First-principles data

Crystal, Symmetry, Case, Functional, Remark, Tunnelling resistance at zero bias [log₁₀ of Ω cm²]
MgMoN2, P63/mmc, "plane: (1 1 0), donors: 5, acceptors: 5, bias: 0.3", "Kwant, on bands from HSE06 with spin-orbit coupling", "or more, for an indirect gap, without phonons", 5